When Ti₂CCl₂ MXene is calculated with r2SCAN+rVV10, the net magnetic moment is 0.00 μB per formula unit.
We ran DFT-r2SCAN on BaMnGa2Ge (P4/mmm) and found that its net magnetic moment is 0.00 μB per formula unit.
When VPtTe4 (C2/m) is calculated with DFT (LDA), the net magnetic moment is 1.29 μB per formula unit.
We ran r2SCAN+rVV10 on rhombohedral NbPS₃ (R3̄) and found that its net magnetic moment is 0.00 μB per formula unit.